First-principles data

DFT (r2SCAN) run on VTi2SiC4 [P3m1] finished: cell volume = 95.45 Å³, number of atoms in the cell = 8
DFT (r2SCAN) run on Zr2Ba3O6 [I4/mmm, #139] finished: cell volume = 385.0 Å³, number of formula units Z = 2
r²SCAN+rVV10 run on SiSe4 [I-42d, #122] finished: cell volume (20 atoms) = 528.8 Å³
DFT (LDA) run on Cd4CsAs3 [P4/mmm, #123] finished: cell volume = 205.8 Å³, number of formula units Z = 1
r²SCAN+D4 run on sillenite Bi12GeO20 finished: cell volume (Z = 2) = 1042 Å³, volume per atom = 15.79 Å³
r²SCAN+D3(BJ)-ATM+SOC run on InB5N6 [P3m1, #156] finished: cell volume (12 atoms) = 128.3 Å³
MACE-MPA-0 (machine-learned potential) run on CsRbAgBiCl6 [F-43m] finished: cell volume (Z = 4) = 1315 Å³
DFT (r2SCAN) run on HfTiCN [I-4m2, #119] finished: cell volume (16 atoms) = 176.7 Å³